Simulation summary

compound  symmetry  functional  result
Ca8CuFe8La8O48Ta7  P1, No. 1  r2SCAN+U  unit cell volume 995.2 Å³; number of atoms in the cell 80
Ag3Ca3P2Sb  P-62m, No. 189  r2SCAN  unit cell volume (Z = 1) 193.1 Å³
Hf2N5TiWZr  Imm2, No. 44  LDA  unit cell volume (20 atoms) 211.7 Å³
thiourea (CH4N2S) phase VI  Pnma  r2SCAN+D3(BJ)  unit cell volume (96 atoms) 996.8 Å³; volume per atom 10.38 Å³
Na2S6Ti2U  C2/m, No. 12  r2SCAN  unit cell volume 474.5 Å³; number of formula units Z 2
Br2CZr2 MXene  -  r2SCAN+D4  unit cell volume 101.6 Å³; number of formula units Z 1; volume per atom 20.32 Å³
Ag3Al  Pm-3m  r2SCAN  unit cell volume (Z = 1) 66.59 Å³
RbS2Sb  C2/c, No. 15  r2SCAN+rVV10  unit cell volume 505.6 Å³; number of formula units Z 4